Formula & Symmetry & System & Method & Remark & ΔH$_f$ (E$_F$ = E$_{VBM}$ + E$_g$/2) [eV] \\
\hline
BeCdSi$_2$P$_4$ & I$\bar{4}$, no. 82 & substitutional Li impurity at the Cd site (LiCd), at the chemical potential limit most favorable to the defect & r2SCAN with HSE06 band edges & - & 0.35 \\
HgCdO$_2$ & C2/m, no. 12 & vacant Hg site (VHg), at the chemical potentials of the host's decomposition phases & r2SCAN with HSE06 band edges & The perfect crystal gains by a distortion that a defect or a carrier set off in another calculation, so it is probably unstable at 0 K, and these numbers are for the undistorted form & 2.04 \\